First-principles data

crystal & symmetry & theory & unit cell volume (Z = 2) [Å³] \\
\hline
monoclinic NaC5H2O5N3·2H2O & P21/m & DFT-HSE06 & 503.4 \\